Calculated properties

Compound, Symmetry, Case, Method, Result, expt.
stannite Cu2CdSiTe4, I-42m, -, HSE06, calculated lowest direct bandgap 1.32 eV, -
CuAu-ordered AlGaAs₂, "P-4m2, no. 115", -, PET-OMAD-S (machine-learned potential), atomic volume 23 Å³/atom, -
LiHf₂Re, "Fm-3m, no. 225", -, r2SCAN, "r2SCAN plasma frequency 4.77 eV; ρ(300 K) for 8 nm × 8 nm wire from r2SCAN 29.7 μΩ cm; Ziman resistivity ρ_e-ph at T = 77 K (r²SCAN) 3.90 μΩ cm; temperature coefficient of resistivity (TCR) due to electron-phonon scattering at 300 K 0.359 % per K; τ_Drude (300 K, r2SCAN) 10.1 fs; r2SCAN electrical resistivity anisotropy ratio (max/min) 1", -
U₅Sb₄, "P6₃/mcm, no. 193", -, r²SCAN+rVV10, density 11.31 g/cm³; formation energy with respect to competing phases 26 meV per atom; cohesive energy 5.13 eV per atom; D(E_F) 0.88 per eV per atom, density 12.14 g/cm³ (hexagonal)
rocksaline MgWN₂, -, -, r²SCAN with spin-orbit coupling, VBM spin splitting (r2SCAN) 0.000 meV; r2SCAN Rashba coefficient α_R at the valence band maximum 0.00 eV Å; CB-edge spin splitting Δ_c from r2SCAN 0.000 meV; r²SCAN conduction-band-edge Rashba constant 0.00 eV Å; r2SCAN VBM valley splitting 0.000 meV, -
InAl2As3, Imm2, -, PET-OMAD-S (machine-learned potential), "Tr(κ_L)/3 at 300 K 17.81 W/m·K; κ_l,avg (300 K, no isotope scattering) 17.83 W/m·K", -
PdHfO₃, "R-3, no. 148", on the lattice of NiHfO3, HSE06, calculated band gap 0.0 eV, -
L12 MnPt₃, -, "(111) face, 8.9 Å film", LDA, electron work function 5.6 eV, -
WReB, P6222, no spin, r2SCAN, atomic volume 12 Å³/atom, -
ZnTe, "F-43m, no. 216", +3% biaxial strain in the (001) plane, r2SCAN, calculated band gap 1.6 eV, unstrained ZnTe (F-43m): band gap 2.26 eV (298 K)
Zr₇Cu₂Te₂, "Imm2, no. 44", -, r2SCAN, total magnetic moment per atom 0.0 μB per atom, -
ZrCoAs, "F-43m, no. 216", -, LDA, B_0 178 GPa, -